First-principles data

compound & space group & functional & depth of absorption at 30.4 nm by TDDFT [nm] & depth of absorption at 58.4 nm by TDDFT [nm] & reflectance at 30.4 nm by TDDFT [%] & reflectance at 58.4 nm by TDDFT [%] \\
\hline
ZrNbC$_2$ & R-3m, No. 166 & r2SCAN meta-GGA & 6.9 & 7.9 & 4.24 & 30.8 \\